{"formula": "LaGaN2", "sg": "I-42d", "xc": "a calculation of effective masses (r²SCAN on HSE06's structure, without spin-orbit coupling)", "mean hole mass in r2SCAN [mₑ]": 1.64, "density-of-states mass of the electrons [mₑ]": 1.78, "electron mass in the lightest direction [mₑ]": 0.55, "electron mass in the heaviest direction [mₑ]": 0.98, "electrons' distance to the next band at their edge [eV]": 1.08, "density-of-states mass of the holes [mₑ]": 3.77}